Simulation summary

r²SCAN gives TbSb₂O₄Cl in P4/mmm an in-plane electron effective mass m*_ab of 0.27 mₑ and a c-axis electron effective mass of 0.38 mₑ.
r²SCAN gives RbIO3 in R3m a wavenumber of the most intense Raman band of 754 cm⁻¹, an area percentage of the strongest Raman peak of 47, a Raman scattering efficiency of the most intense mode of 1100 ×10⁻⁹ per cm per sr, a sum of the scattering efficiencies of all Raman lines of 2400 ×10⁻⁹ per cm per sr and a ⟨ε_∞⟩ of 3.31.
r²SCAN gives Ti₆NbNi₅ in Cmmm a Nb-site V_zz of 1.45 ×10²¹ V/m², a η_Q(Nb) of 0.52, an absolute value of the nuclear quadrupole coupling constant of niobium of 11.3 MHz and a frequency of the uppermost Nb NQR line of 1.83 MHz.
r²SCAN + spin-orbit coupling gives negative charge carriers (e⁻) in Ba₃ThSe₇ in Imm2 (remark: The undoped crystal's own electrons and holes change the coefficient by 10 μV/K or more up to 10¹⁸ per cm³ at 900 K, and the second set's often at heavier doping and lower temperature too. Those values hang on the gap, and on giving electrons and holes the same relaxation time. r2SCAN usually makes a gap too narrow. HSE06 gives these bands a gap of 1.72 eV) a S (600 K, doping 1e+18 cm⁻³) of -600 μV K⁻¹, a S (600 K, doping 1e+19 cm⁻³) of -402 μV K⁻¹, a S (600 K, doping 1e+20 cm⁻³) of -206 μV K⁻¹ and a S (600 K, doping 1e+21 cm⁻³) of -36 μV K⁻¹.
r²SCAN predicts that YTi₄N₅ in Immm has a modulus of rigidity of 168 GPa and a Young's modulus E of 413 GPa.
HSE gives a sheet of Mo2VSe5Te a computed widest band gap in the vicinity of the Fermi level of 0.678 eV, a computed highest occupied to lowest unoccupied eigenvalue gap of 0.678 eV and a maximum atom-resolved spin moment of 1.286 μ_B.
r²SCAN predicts that Mg3In2Sn4 in C2/m has a formation enthalpy of 0.00 eV per atom.
r²SCAN gives CrSbS in P2₁3 (remark: without LO-TO splitting) a highest optical phonon frequency at Γ of 310 cm⁻¹.
r²SCAN + spin-orbit coupling gives holes in rubidium hexachlorostannate(IV) in Fm-3m a S (300 K, doping 1e+18 cm⁻³) of 721 μV K⁻¹, a S (300 K, doping 1e+19 cm⁻³) of 523 μV K⁻¹, a S (300 K, doping 1e+20 cm⁻³) of 327 μV K⁻¹ and a S (300 K, doping 1e+21 cm⁻³) of 141 μV K⁻¹.
r²SCAN predicts that Y3Al5S12 in Ia-3d has a modulus of rigidity of 41.3 GPa, a Young's modulus E of 106 GPa, a lateral contraction ratio ν of 0.29, a ρ of 3.18 g/cm^3, a bulk modulus B of 84.5 GPa and a universal anisotropy index A^U of 0.17.
r²SCAN+rVV10 gives P4/mmm TiAl(101) on I-42d SiO2(101) a shortest interfacial contact distance of 2.06 angstrom.
r²SCAN shifted to the HSE06 gap predicts that BiMgGa₂O₆ in C2/c has a n(0) of 2.37, an electronic contribution to the dielectric constant of 5.60, a n(589 nm) of 2.32, a long-wavelength birefringence of 0.399, a Δn at 589 nm of 0.524 and an optical absorption edge at 1 μm⁻¹ (direct transitions only) of 1.01 eV.
r²SCAN+rVV10 gives BaNiPdP₄ in I-4m2 (-1.5% uniaxial strain along [100]) a volume of 18.5 Å³ per atom.
r²SCAN gives Ba₂ScPaO₆ in Fm-3m a Ba-site V_zz of 0.00 ×10²¹ V/m², a Sc-site V_zz of 0.00 ×10²¹ V/m², a Pa-site V_zz of 0.00 ×10²¹ V/m², an O-site V_zz of -1.52 ×10²¹ V/m², a η_Q(O) of 0.00 and an absolute value of the nuclear quadrupole coupling constant of oxygen of 0.941 MHz.
r²SCAN+U+rVV10 gives In₂CrF₅ in P-1 a distance to the convex hull of 15 meV atom⁻¹ and a ρ of 5.13 g/cm^3.
r²SCAN gives Ba₃Nb₄O₁₂ in Im-3m a mean atoms-in-molecules (AIM) basin volume for Ba of 20.6 Å^3, a mean atoms-in-molecules (AIM) basin volume for Nb of 9.6 Å^3 and a mean atoms-in-molecules (AIM) basin volume for O of 13.5 Å^3.
HSE gives CdBeS₂ in I-42d a computed minimum direct band gap of 3.56 eV and a computed energy gap including spin-orbit interaction of 3.55 eV.
r²SCAN predicts that a-Fe₆₃Y₂₄B₁₃ (remark: a learned potential made the glass) has a mass density of 6.093 g/cm^3, a mean coordination number (MCN) of 11.5, a mean bond length ⟨d⟩ of 2.755 angstrom and a ΔE_f of 0.0736 eV per atom.
PET-OMAD-S (machine-learned potential) gives Ga₃AlN₂Sb₂ in Cmm2 (on the lattice of Ga3AlN2As2) (remark: without LO-TO splitting) a highest optical phonon frequency at Γ of 646 cm⁻¹.
r²SCAN+U shifted to the HSE06 gap gives MgV₄O₁₀·4H₂O in P-1 a n(0) of 1.84, an electronic contribution to the dielectric constant of 3.39, a n(589 nm) of 1.90, a long-wavelength birefringence of 0.146, a Δn at 589 nm of 0.144 and an Abbe value of 19.
r²SCAN gives Cu15Zn4In in P4/mmm a volume-specific absorption cross-section σ_abs/V of a small sphere in H₂O (400–700 nm) of 27 μm²/μm³ and a volume-specific absorption cross-section σ_abs/V of a small sphere in H₂O (700–1350 nm) of 0.67 μm²/μm³.
r²SCAN+U, at the ground state's structure gives Lu₂Zr₂O₇ in C2/m an estimated depth of the Ce³⁺ 5d level below the conduction band edge of 0.09 eV.
r²SCAN gives HfNb₂Au in P4/mmm a lowest optical-branch frequency at the BZ center (negative for an imaginary mode) of 69.26 cm⁻¹.
r²SCAN predicts that full-Heusler Co₂CrGe has a mean Bader charge on cobalt atoms of -0.33 e, a mean Bader charge on chromium atoms of 0.77 e and a mean Bader charge on germanium atoms of -0.12 e.
r²SCAN gives Y₄Pt₃Au in Pmm2 a nearest-neighbour bond length d(Y–Pt) of 2.85 angstrom and a nearest-neighbour bond length d(Pt–Au) of 2.91 angstrom.
HSE gives LuCoIrGe2 in I-4m2 (+0.75% biaxial strain in the (001) plane) a volume of 16.4 Å³ per atom.
r²SCAN gives MgCr₂SnSe₆ in R3 a Se 4p-band center vs. VBM (occupied states) of -2.43 eV.
r²SCAN gives a thin (100)-oriented layer of Fe₄Pd₄Ni₅ (about 9 Å thick (on the ordered crystal's own axes)) a workfunction of 4.46 eV.
r²SCAN gives Ca₂SnS₃ in P-3m1 a lattice constant a of 4.061 angstrom, a c of 10.05 angstrom, a ρ of 3.413 g/cm^3 and a nearest-neighbor distance averaged over all atoms of 2.868 angstrom.
HSE06+BSE gives CdAlNO in Pmc2₁ (on the lattice of ZnAlNO) a refractive index at 589 nm including excitonic effects of 2.248.
r²SCAN predicts that Mg4In3 in P63/m has an intraband plasma frequency of 6.20 eV, an rms Fermi velocity ⟨v_F²⟩^(1/2) of 9.04 ×10⁵ m/s, an interconnect figure of merit ρλ of 12.4 ×10⁻¹⁶ Ω m², a lowest plasma frequency ω_p of 6.08 eV, an ω_p,max of 6.42 eV and a ρ_0λ along the best axis of 11.2 ×10⁻¹⁶ Ω m².
r²SCAN with HSE06 band edges predicts that a praseodymium dopant on a copper site in Cu₆Zn₃As₄S₁₂ in R3 (site 9b at 0.05 0.17 0.68) (remark: further charges may be stable) has a ZPL (e⁻ capture at q = +2) of 1.31 eV, a structural relaxation energy after a defect of charge +2 captures an electron of 0.70 eV, an avg. phonon energy (e⁻ capture at q = +2) of 15 meV, a classical activation energy for non-radiative electron capture by a centre of charge +2 of 0.13 eV, a vertical emission energy for radiative electron capture by the +2 state of 0.60 eV and an emission FWHM at 300 K for electron capture in charge state +2 of 0.45 eV.